Computed values

formula	symmetry	method	result
hexagonal close-packed Zn	-	MACE-MPA-0 (machine-learned potential)	cell volume V 30.38 Å³; number of atoms in the cell 2; volume per atom 15.19 Å³
Sb1 Sc3 Te3	I4132	r2SCAN	cell volume V 1623 Å³; number of formula units Z 8; volume per atom 28.99 Å³
Bi1 Fe1 Nb1 O6 Sr1	R3	PET-OMat-S (machine-learned potential)	cell volume V (hexagonal axes) 417.6 Å³; number of formula units Z 3
Ho3Pt4	R-3	r2SCAN	cell volume V (hexagonal axes) 840.0 Å³; number of atoms in the cell 42